- palmierite-type Ba₃Nb₂O₈, conduction-band electrons: r²SCAN + SOC Seebeck coefficient at 600 K (doping 1e+18 per cm³) -670 μV/K, Seebeck coefficient at 600 K (doping 1e+19 per cm³) -474 μV/K, Seebeck coefficient at 600 K (doping 1e+20 per cm³) -299 μV/K, Seebeck coefficient at 600 K (doping 1e+21 per cm³) -155 μV/K
- Zr₂Ga₃ [Cmcm, No. 63]: vdW-DF3-opt1 density of states within about 0.2 eV of the Fermi level 0.465 states/eV per atom
- Ag2MgSnSe4 [I-4]: r²SCAN+rVV10 nearest neighbours (Sn–Se) 2.55 Å, nearest neighbours (Mg–Se) 2.56 Å, nearest neighbours (Ag–Se) 2.63 Å
- Sn [P6₃/mmc, No. 194]: PBEsol+D3 density of states within about 0.2 eV of the Fermi level 0.046 states/eV per atom
- Mg₃Al₇Si₄O₂₂ [Amm2, No. 38]: DFT-r2SCAN energy above hull 52 meV/atom, cohesive energy 6.18 eV/atom, density 3.25 g/cm³
- CuScTe₂ [R3m, No. 160], for T = 300 K: r²SCAN+rVV10 frequency below which heat is carried (50%) 42 cm-1, frequency below which heat is carried (90%) 81 cm-1
- tetragonal SrO₂(001)/rhombohedral GeTe(11-20) heterojunction: r²SCAN+rVV10 with HSE06 band edges valence offset (film less substrate) -1.70 eV, conduction offset (film less substrate) 2.30 eV
- La₉Ni₅O₁₉ [Fmm2, No. 42]: r²SCAN+U elastic constant (C11) 211 GPa, elastic constant (C12) 92.0 GPa, elastic constant (C13) 86.5 GPa, elastic constant (C22) 208 GPa, elastic constant (C23) 105 GPa, elastic constant (C33) 200 GPa
- half-Heusler TaRuSb, Hᵢ center, at the defect's most favorable μ limit: r²SCAN with HSE06 band edges formation energy with Fermi level in mid gap 1.34 eV
- Rb₂VCl₃F [Immm, No. 71], under uniaxial strain of +0.8% in the [001] direction: DFT-HSE06 (remark: not the ground state) volume 25.9 Å³/atom
- Ta₆WMo₅ [C2/m, No. 12], Hf_Mo center (site 3 of 3), 1 out of 10: DFT-r2SCAN density of states within about 0.4 eV of the Fermi level 0.790 states/eV per atom
- α-MoGe₂(001)/tetragonal Ca₄Sb₂O(001): r²SCAN+rVV10 shortest distance across 2.64 Å, interface dipole 1.56 eV